DFT results

[r²SCAN+U+rVV10] Fe(CO₃)(SO₄) (P-1): volume = 12 Å³/atom
[r²SCAN] yttrium gold germanide (Y₃Au₄Ge₄) (Immm): mean interband ε2 from 800 to 2500 nm = 24
[r²SCAN] La-Pd-In-Sn compound La₃Pd₃In₂Sn (Amm2): colour CIELAB (L*) = 77, colour CIELAB (a*) = -2, colour CIELAB (b*) = 5, colour CIELAB (C*) = 5
[r²SCAN] Tb2GeB2O8 (Pbcn): rms displacement at 298 K (Tb, a) = 0.060 Å, rms displacement at 298 K (Tb, b) = 0.063 Å, rms displacement at 298 K (Tb, c) = 0.074 Å, rms displacement at 298 K (Ge, a) = 0.057 Å, rms displacement at 298 K (Ge, b) = 0.062 Å, rms displacement at 298 K (Ge, c) = 0.066 Å
[r²SCAN+rVV10] barium uranium nitride (Ba₄UN₄) (C2/m): net spin moment (with spin-orbit coupling) = 0.29 μB per formula unit
[r²SCAN] Hf₂SiAs₃ (P-4m2): calculated band gap = 0.0 eV
[r²SCAN+U] Ni₂O(SO₄) (I4₁/amd): quadrupole coupling size (S) = 1.76 MHz, highest NQR line (S) = 0.878 MHz
[r²SCAN+rVV10] a-Te₃₈Ge₃₁Sb₂₃As₈ (remark: a learned potential made the glass): density = 5.633 g/cm³, Young's modulus = 28.915 GPa, mean coordination = 2.993, mean bond length = 2.711 Å, formation energy = 0.074 eV/atom
[r²SCAN+rVV10 shifted to the HSE06 gap] silver bromide (Ag₃Br₅) (P-1): refractive index at long wavelengths = 2.60, electronic permittivity = 6.74, birefringence at long wavelengths = 1.451, birefringence at 589 nm = 3.330, onset of direct absorption at 1 per μm = 1.69 eV
[r²SCAN] CaPdPtGa2 (P4/nmm): elastic constant (C11) = 109 GPa, elastic constant (C12) = 86.7 GPa, elastic constant (C13) = 108 GPa, elastic constant (C33) = 139 GPa, elastic constant (C44) = 34.1 GPa, elastic constant (C66) = 18.3 GPa
[r²SCAN] hafnium molybdenum oxide (HfMoO₄) (I4₁md): largest atomic moment = 1.13 μB, magnetisation = 0.32 T, size of the spin polarisation at Fermi level = 100 %, lead of parallel spins over the best other order = 20 meV per magnetic atom
[HSE06] K2MgH4 (I4/mmm), Mg vacancy: transition level above valence band (+2/0) = 1.88 eV, transition level below conduction band (+2/0) = 2.64 eV, transition level above valence band (0/-2) = 3.04 eV, transition level below conduction band (0/-2) = 1.47 eV
[r²SCAN+rVV10] Sc₆SeS₅ (C2/m): density = 3.92 g/cm³, energy above competing phases = 31 meV/atom, cohesive energy = 5.70 eV/atom, states at Fermi level = 0.46 per eV per atom
[r²SCAN] Sc-Zr-Al compound Sc₃ZrAl₈ (P3m1): nearest neighbours (Al–Al) = 2.59 Å, nearest neighbours (Zr–Al) = 3.09 Å, nearest neighbours (Sc–Al) = 3.10 Å
[r²SCAN+DMFT at 600 K with a fixed double counting, paramagnetic] Ti3MnC2 (P63/mmc), double counting: fixed, bands: r2scan, kelvin: 600: paramagnet's gap by DMFT = 0.0 eV, instantaneous local moment by DMFT = 3.46 μB
[r²SCAN with HSE06 band edges] rock salt MgS, interstitial H atom (Hᵢ): unpaired electrons (charge +1) = 0.00, unpaired electrons (charge 0) = 1, unpaired electrons (charge -1) = 0.00
[optB88-vdW] scandium rhodium phosphide (ScRh₆P₄) (P-6), Rh-site Ru (Ru(Rh)) (11-fold site), on 1 of 18 sublattice sites: density of states within about 0.4 eV of the Fermi level = 0.479 states/eV per atom
[SevenNet-0 (machine-learned potential)] β-Fe₂O₃: lowest optical phonon at the zone centre (negative if imaginary) = 126.7 cm⁻¹
[r²SCAN+rVV10] tetragonal germanium dioxide (110) covered by cubic boron nitride (110): work of separation = 0.20 J/m², shortest distance across = 1.47 Å, interface dipole = 0.94 eV
[r²SCAN+rVV10] silver mercury iodide (AgHg₂I₅) (P1): volume = 39 Å³/atom
[r²SCAN+rVV10] Ca₄BiAsN (I4mm): mean Bader basin volume (Ca) = 14.3 Å³, mean Bader basin volume (Bi) = 51.9 Å³, mean Bader basin volume (As) = 45.9 Å³, mean Bader basin volume (N) = 18.4 Å³
[r²SCAN] BaMgGe (P63/mmc): mean Bader basin volume (Ba) = 30.6 Å³, mean Bader basin volume (Mg) = 10.7 Å³, mean Bader basin volume (Ge) = 51.5 Å³
[r²SCAN+rVV10] C₉H₈CuN₄O₃ (P-1): energy above hull = 319 meV/atom, cohesive energy = 4.94 eV/atom, density = 1.81 g/cm³
[r²SCAN+U shifted to the HSE06 gap] strontium manganese oxide (SrMnO₄) (P2₁/c): refractive index at 589 nm (at 26° from c) = 2.24, refractive index at 589 nm (along b) = 2.70, refractive index at 589 nm (at 11° from a) = 2.65